Calculated properties

At the DFT (PBE) level, tetragonal PbIF7 (space group P-42_1m) shows a unit cell volume (Z = 2) of 352.6 Å³.

According to PET-OMat-S (machine-learned potential), RuIr (space group R-3m) has a volume of the unit cell (hexagonal axes) of 169.8 Å³ and a number of formula units Z of 6.